First-principles data

Formula & Symmetry & Functional & Result \\
\hline
Ca6InGa2 & Immm & r²SCAN & cell volume 1132 Å³; number of formula units Z 4 \\
orthorhombic Y$_5$ScPt$_3$Pd$_3$ & Imm2 & MACE-MPA-0 (machine-learned potential) & cell volume (Z = 2) 503.0 Å³ \\
triclinic YMoN$_2$ & P$\bar{1}$ & r²SCAN & cell volume 189.9 Å³; number of atoms in the cell 16 \\
InSnTaO6 & P312 & r²SCAN & cell volume 106.5 Å³; number of formula units Z 1 \\
LiBC & P63/mmc & HSE06 & cell volume (Z = 2) 45.18 Å³ \\
HfNiAl5 & P4/mmm & PBEsol & cell volume (7 atoms) 110.8 Å³ \\
Mg2BeHgZn2Te3S3 & P1 & PET-OMAD-S (machine-learned potential) & cell volume (12 atoms) 293.1 Å³ \\
α-Hf & - & PBE & cell volume 44.89 Å³; number of atoms in the cell 2 \\